Mg$_{2}$CoCuN$_{2}$ (space group Pmmm, no. 47) | PET-OMat-S (machine-learned potential) | cell volume V 73.98 Å³ | number of formula units Z 1 | volume per atom 12.33 Å³
RuOsAl$_{2}$Si (space group I4mm, no. 107) | r2SCAN | unit cell volume (10 atoms) 132.4 Å³
ThV$_{26}$ (space group Im$\bar{3}$m, no. 229) | r2SCAN | unit-cell volume 757.6 Å³ | number of formula units Z 2
Sr$_{2}$ZrPd$_{3}$Sb$_{4}$ (space group P$\bar{4}$m2, no. 115) | MACE-MPA-0 (machine-learned potential) | unit cell volume 248.4 Å³ | number of atoms in the cell 10
NdNi2SbO6 (space group P-1) | r2SCAN+U+rVV10 | unit-cell volume (40 atoms) 470.0 Å³
TiZrS$_{2}$Se$_{2}$ (space group P$\bar{3}$m1, no. 164) | rVV10 | unit cell volume (6 atoms) 135.9 Å³
Zn$_{3}$GaAlS$_{6}$ (space group R3m, no. 160) | MACE-MPA-0 (machine-learned potential) | volume of the unit cell (hexagonal axes, 33 atoms) 661.8 Å³
MgB$_{2}$C$_{2}$ (space group Imm2, no. 44) | r2SCAN | unit cell volume (10 atoms) 94.00 Å³ | volume per atom 9.400 Å³
ordered W$_{0.75}$Mo$_{0.25}$ (space group Cmmm, no. 65) | PET-OMAD-S (machine-learned potential) | cell volume 249.8 Å³ | number of atoms in the cell 16
Ag$_{2}$GeTe$_{3}$ (space group Cc, no. 9) | r2SCAN+rVV10 | cell volume 732.5 Å³ | number of atoms in the cell 24 | volume per atom 30.52 Å³
ScSi2 (space group Cmcm) | HSE06 | unit cell volume (Z = 4) 199.4 Å³ | volume per atom 16.61 Å³
Mn$_{3}$Se$_{2}$S (space group R$\bar{3}$m, no. 166) | r2SCAN+rVV10 | volume of the unit cell (hexagonal axes, Z = 3) 334.6 Å³
cotunnite (lead dichloride) (space group Pnma, no. 62) | rev-vdW-DF2 | conventional cell volume 314.2 Å³ | number of atoms in the cell 12
Cs3Er5P6S24 (space group Cc) | HSEsol | cell volume V (152 atoms) 4115 Å³
Nd$_{2}$Fe$_{3}$CoSi$_{4}$ (space group P$\bar{4}$m2, no. 115) | PBE | cell volume V (Z = 1) 156.7 Å³ | volume per atom 15.67 Å³
barium metastannate (space group R$\bar{3}$c, no. 167) | HSE06 (remark: doubtful) | unit-cell volume (hexagonal axes, 30 atoms) 420.2 Å³